Task: estimate the r2SCAN result for Ca5Sb2O2 (space group Pbam, no. 55).
Answer: magnetic moment 0.00 μB/atom

Q: What does PBE give for Li2BC (space group R3m, no. 160)?
A: The magnetic moment is 0.00 μB/atom.

Q: What does r2SCAN give for Na5Mn5P4N (space group P-1, no. 2)?
A: The magnetic moment is 0.00 μB/atom.

Q: What does r2SCAN give for Mg9Pd2Pb (space group P4/mmm)?
A: The magnetic moment is 0.00 μB/atom.

Q: What does HSE06 give for the sodium lithium copper nitride NaLi4CuN2 (space group P6/mmm, no. 191)?
A: The magnetic moment is 0.00 μB/atom.

Q: What does r2SCAN+rVV10 give for gallium(II) selenide (space group C2/m, no. 12)?
A: The magnetic moment is 0.00 μB/atom.

Task: estimate the HSE06 result for anti-K2NiF4-type Ba4As2O.
Answer: magnetic moment 0.00 μB/atom

Task: estimate the HSE06 result for Ba2MgF6 (space group I4/mmm).
Answer: magnetic moment 0.00 μB/atom

Task: estimate the r2SCAN+rVV10 result for potassium lead tribromide (space group R-3, no. 148).
Answer: magnetic moment 0.00 μB/atom

Q: What does r2SCAN+rVV10 give for LaRuBe (space group P4/nmm)?
A: The magnetic moment is 0.00 μB/atom.

Task: estimate the r2SCAN result for the barium iridium antimonide BaIr2Sb2 (space group P3_221, no. 154).
Answer: magnetic moment 0.00 μB/atom

Q: What does r2SCAN+rVV10 give for IrBi2 intermetallic (space group P2_1/c, no. 14)?
A: The magnetic moment is 0.00 μB/atom.